Formula & Space group & Method & Computed band gap [eV] \\
\hline
Hf₂Sc₃B₄N₃ & P6₃/mmc & r2SCAN & 0.0 \\